LaRhAl4Si2 (P4/mmm) by DFT (r2SCAN) => total spin moment 0.00 μB per formula unit
MnPtAgPb (P$\bar{4}$3m, cubic) by LDA (VWN) (remark: another spin order may be lower) => total spin moment 4.28 μB per formula unit
CaV3O6 (P21/c) by r2SCAN+U => total spin moment 5.0 μB per formula unit
Cd$_3$Zn$_{17}$O$_{20}$ (Pmm2, orthorhombic) by PBE0 => total spin moment 0.00 μB per formula unit
Sr$_3$BeSiP$_4$ (C2, monoclinic) by DFT (r2SCAN) => total spin moment 0.00 μB per formula unit
SnSe (tin selenide) (P6$_3$mc, hexagonal) by DFT (r2SCAN) => total spin moment 0.00 μB per formula unit
CsKIn$_2$Sb$_8$ (Pmn2$_1$, orthorhombic) by r2SCAN+rVV10 => total spin moment 0.00 μB per formula unit
Fe5Ge (P-3m1) by LDA+SOC => total spin moment 10.14 μB per formula unit
MgZnPbMnO6 (R3) by hybrid DFT (HSE06) (remark: another spin order may be lower) => total spin moment 3.0 μB per formula unit
Li$_5$PS (P6$_3$/mmc, hexagonal) by DFT (r2SCAN) => total spin moment 0.00 μB per formula unit
Sc$_6$ZrTi (Pmm2, orthorhombic) by SOGGA11 (remark: another spin order may be lower) => total spin moment 0.91 μB per formula unit
AlCu2Pr (Cmcm) by DFT (r2SCAN) (remark: 4f moments left out) => total spin moment 0.00 μB per formula unit
TaO(AsO4) (P212121) by DFT (r2SCAN) => total spin moment 0.00 μB per formula unit
Hf$_4$NbGe$_4$ (Pnma, orthorhombic) by DFT (r2SCAN) => total spin moment 0.00 μB per formula unit
Y$_5$Pd$_2$In$_4$ (Pbam, orthorhombic) by DFT (r2SCAN) => total spin moment 0.00 μB per formula unit
Zn$_3$O$_2$Te (P1, triclinic) by r2SCAN+rVV10 => total spin moment 0.00 μB per formula unit